Calculated properties

## BaCo<sub>4</sub>O<sub>7</sub>Yb (space group Cc, #9)
DFT-HSE06 results
calculated E<sub>g</sub>^dir: 2.00 eV

## Cs2PbO3 (space group Cmcm)
DFT-r2SCAN results
elastic constant C<sub>44</sub>: 24.1 GPa
elastic constant C<sub>55</sub>: 1.9 GPa
elastic constant C<sub>66</sub>: 12.1 GPa

## NbNiO<sub>6</sub>Sr<sub>2</sub> (space group I4/m, #87), double counting: following, bands: pbesol, kelvin: 1200
PBEsol+DMFT at 1200 K, paramagnetic results
E<sub>g</sub> (DMFT, paramagnetic): 0.0 eV
m*/m<sub>band</sub> (DMFT): 2.56
Sommerfeld coefficient γ per formula unit from DMFT: 13.8 mJ/(mol K²)
largest long-lived local moment along one axis in paramagnetic DMFT: 0.97 μ_B
maximum root-mean-square z component of the instantaneous local moment in DMFT: 1.378 μ_B

## cubic SiGe (110)/cubic Ge (110) heterointerface, coincidence cell 2
r²SCAN+rVV10 results
remark: this method missed its lab check
VBM of SiGe relative to Ge: -0.34 eV
CBM of SiGe relative to Ge: -0.03 eV